## Sr2FeAsO6 (I4/m), without spin polarization
GGA-PBEsol results
ΔE relative to the FM-initialized calculation: 1161 meV per Fe atom